Simulation summary

With RPBE, we obtain for the (010) surface of Sc4As3Se (space group Cmmm) an adsorption energy of N by RPBE of 0.79 eV.
Calculations on Y5GaTe4 (001) (space group #87) with RPBE yield an adsorption energy of N by RPBE of -0.67 eV.